Computed values

Formula, Space group, Theory, Unit cell volume (9 atoms) [Å³]
CdSnTeO6, P312, SevenNet-l3i5 (machine-learned potential), 122.4